Within r²SCAN, LiV2N3 (space group Cmcm) (remark: the magnetic order is undecided) is found to have a magnetic moment of 0.00 μB per formula unit.